[r²SCAN+rVV10] KAu3SeS [P3m1, trigonal]: volume of the conventional unit cell (6 atoms) = 156.9 Å³, volume per atom = 26.15 Å³
[r²SCAN+U+rVV10] MoAs2O7 [P2_1/c, monoclinic]: unit cell volume = 556.8 Å³, number of formula units Z = 4
[SevenNet-0 (machine-learned potential)] W7Co [C2/m, monoclinic] (remark: not the ground state): volume of the conventional unit cell = 250.3 Å³, number of formula units Z = 2, volume per atom = 15.65 Å³
[r²SCAN+rVV10] hexagonal SrNiO3 [P6_3/mmc, hexagonal]: cell volume V (Z = 2) = 116.8 Å³
[r²SCAN+rVV10] TlBS2 [R-3c, rhombohedral]: cell volume (hexagonal axes, 72 atoms) = 1726 Å³
[SevenNet-0 (machine-learned potential)] MgGa2SnO6 [R3, rhombohedral]: unit cell volume (hexagonal axes) = 325.8 Å³, number of atoms in the cell = 30
[PBEsol] SrCd2P2 [C2/m, monoclinic]: cell volume V = 231.8 Å³, number of formula units Z = 2, volume per atom = 23.18 Å³
[r2SCAN] AgScS2 [Fd-3m, cubic]: volume of the unit cell = 1240 Å³, number of atoms in the cell = 64
[PBEsol] Fe2Mn [C2/m]: volume of the unit cell = 62.13 Å³, number of formula units Z = 2
[r2SCAN] Ta3NbCr4B8 [Cm, monoclinic]: volume of the unit cell = 315.1 Å³, number of atoms in the cell = 32
[r²SCAN+rVV10] α-SrMnO3 [P6_3/mmc, hexagonal]: unit cell volume = 229.0 Å³, number of formula units Z = 4
[r2SCAN] CaPd4Al [P6/mmm, hexagonal]: conventional cell volume = 316.3 Å³, number of formula units Z = 3
[r2SCAN] Hf3RhCo2 [Cmmm, orthorhombic]: unit cell volume (12 atoms) = 190.8 Å³
[HSE06] Ra2SnO4 [I4/mmm, tetragonal]: cell volume V (Z = 2) = 242.3 Å³, volume per atom = 17.31 Å³
[r²SCAN+D3(BJ)] P8SeS5 [C2/m]: unit cell volume (28 atoms) = 531.5 Å³
[r2SCAN] ZrTi2W [P4/mmm, tetragonal]: unit-cell volume (4 atoms) = 72.59 Å³, volume per atom = 18.15 Å³
[r2SCAN] MnNiRhGa [F-43m, cubic]: unit-cell volume (16 atoms) = 207.7 Å³
[LDA] Cr3Te [Fm-3m, cubic]: unit cell volume (16 atoms) = 206.3 Å³
[r²SCAN+rVV10] C8H7N3S2 [P2_12_12_1, orthorhombic]: unit cell volume (80 atoms) = 836.0 Å³
[r2SCAN] Pr2Si2O7 [P2_1/c, monoclinic]: unit cell volume = 619.5 Å³, number of atoms in the cell = 44
[PBE] Zn5S2Se2Te [R3m, rhombohedral]: unit cell volume (hexagonal axes) = 700.8 Å³, number of formula units Z = 3
[LDA] Gd2CuO4 [I4/mmm, tetragonal]: unit-cell volume (Z = 2) = 170.1 Å³, volume per atom = 12.15 Å³
[r2SCAN] LaPt3Ga6 [P2_1/m, monoclinic]: cell volume = 363.8 Å³, number of atoms in the cell = 20
[r²SCAN+rVV10] Th2HgTe [Fm-3m, cubic]: cell volume (16 atoms) = 450.4 Å³
[GFN1-xTB (tight binding)] w-BN: unit cell volume = 23.63 Å³, number of atoms in the cell = 4, volume per atom = 5.907 Å³
[PBEsol] EuHg [R-3m]: volume of the conventional unit cell (hexagonal axes, Z = 3) = 187.7 Å³
[PBEsol] IrO2 [Pa-3]: volume of the unit cell = 115.4 Å³, number of formula units Z = 4, volume per atom = 9.619 Å³
[PBEsol] tetragonal Fe2B: volume of the unit cell (12 atoms) = 104.8 Å³
[PBEsol] HfZr2NbS8 [Pmm2]: cell volume V = 232.6 Å³, number of formula units Z = 1
[PBE] NdRu2BeGa2 [P4/mmm, tetragonal]: volume of the unit cell = 102.2 Å³, number of formula units Z = 1
[PET-OMat-S (machine-learned potential)] LaTaP2Cl2 [R-3m]: unit cell volume (hexagonal axes) = 417.4 Å³, number of formula units Z = 3
[MACE-MPA-0 (machine-learned potential)] Sr2CuO3 [Immm, orthorhombic]: unit cell volume = 179.3 Å³, number of atoms in the cell = 12, volume per atom = 14.94 Å³